Er2Rh3Ge (space group No. 166) (element: H) was studied in DFT (r2SCAN) (remark: 4f levels left out), where its computed band gap once filled with H equals 0.00 eV.